First-principles data

Within GGA-PBEsol, Sc6Ru4FeCo (P4/mmm) (1 + 1 superlattice) is found to have a V/N of 15.6 Å^3/atom.
Co4PtTi5 (No. 123) was studied in r²SCAN (remark: metallic, and in good metals electrons carry most of the heat), where its bulk modulus divided by modulus of rigidity equals 2.52, its compressional wave velocity equals 5.64 km s⁻¹, its transverse sound velocity equals 2.87 km s⁻¹, its average sound speed v_avg equals 3.22 km s⁻¹, its TD equals 399 K and its theoretical minimum κL equals 1.1 W m-1 K-1.
La2Rh4Sb3Zr (No. 115) was studied in r²SCAN, where its bulk elastic modulus equals 113 GPa.
CaCdHfO6Pb (No. 146) was studied in r²SCAN, where its magnetic moment equals 0.00 μ_B/atom.
A neutral Rb vacancy in Rb2LiTiCl6 (P-3m1) (30-atom cell, from the pure elements) was studied in HSE (remark: doubtful: it includes the strain energy of another functional's geometry), where its energy of formation equals 4.00 eV.
Cl8CsPu2 (No. 123) was studied in r²SCAN+rVV10, where its energy above hull (E_hull) equals 89 meV atom⁻¹, its E_coh equals 3.98 eV per atom, its density equals 4.23 g/cm^3 and its DFT+SOC formation energy equals -2.276 eV per atom.
AgAuCuMg (No. 129) was studied in r²SCAN, where its mean Bader charge on magnesium atoms equals 1.61 e, its mean Bader charge on copper atoms equals -0.19 e, its mean Bader charge on silver atoms equals -0.32 e and its mean Bader charge on gold atoms equals -1.10 e.
Within r²SCAN, Ag2Al7Y3 (No. 166) is found to have a mean Y on-site force constant of 109 N/m, a mean Ag on-site force constant of 86 N/m and a mean Al on-site force constant of 107 N/m.